{"formula": "Ba₂NpVO₆", "sg": "Fm-3m, no. 225", "xc": "DFT (r2SCAN)", "total magnetic moment [μB per formula unit]": 0.00}
{"formula": "InFeIr₂O₇", "sg": "Imma, no. 74", "xc": "PBEsol+SOC", "remark": "not the ground state", "total spin moment [μB per formula unit]": 3.80}
{"formula": "NaTiO(AsO₄)", "sg": "P2₁/c, no. 14", "xc": "HSE06+D3", "magnetic moment per formula unit [μB]": 0.00}
{"formula": "Rb₂AgNbSe₄", "sg": "Fddd, no. 70", "xc": "DFT (PBE)", "net moment m per formula unit [μB]": 0.00}
{"formula": "CaAlB₄", "sg": "P6/mmm, no. 191", "xc": "DFT (r2SCAN)", "magnetic moment [μB per formula unit]": 0.00}
{"formula": "CrIrPd₆", "sg": "P4/mmm, no. 123", "xc": "DFT (r2SCAN)", "remark": "doubtful; another spin order may be lower", "magnetic moment per formula unit [μB]": 1.31}
{"formula": "Y2NiRh", "sg": "Fm-3m", "xc": "DFT (PBEsol)", "net magnetic moment [μB/formula unit]": 0.00}
{"formula": "Ni₃Cu", "sg": "C2/m, no. 12", "xc": "DFT (PBEsol)", "total spin moment [μB per formula unit]": 1.62}
{"formula": "Cr₃PtN", "sg": "Pm-3m, no. 221", "xc": "DFT (PBE)", "total spin moment per formula unit [μB]": 1.42}
{"formula": "Cs3RbOs2O8", "sg": "P-3m1", "xc": "DFT (r2SCAN)", "net moment per formula unit [μB]": 0.00}
{"formula": "CaMg2Sb2", "sg": "P-3m1", "xc": "r2SCAN+rVV10", "net magnetic moment [μB per formula unit]": 0.00}
{"formula": "FeNiAl₂", "sg": "Fm-3m, no. 225", "xc": "DFT (PBE)", "magnetic moment [μB/formula unit]": 0.32}
{"formula": "Mg₂Zn₂Mo₅N₉", "sg": "P-6m2, no. 187", "xc": "DFT (r2SCAN)", "total spin moment [μB per formula unit]": 0.00}
{"formula": "TaNbCo₄", "sg": "P-3m1, no. 164", "xc": "DFT (LDA)", "remark": "another spin order may be lower", "net magnetic moment [μB/formula unit]": 1.23}
{"formula": "lutetium nickelate", "sg": "Pnma, no. 62", "xc": "DFT (PBEsol)", "net magnetic moment [μB per formula unit]": 0.83}
{"formula": "Nb₃Ge₅", "sg": "P2₁/c, no. 14", "xc": "DFT (r2SCAN)", "total magnetic moment [μB/formula unit]": 0.00}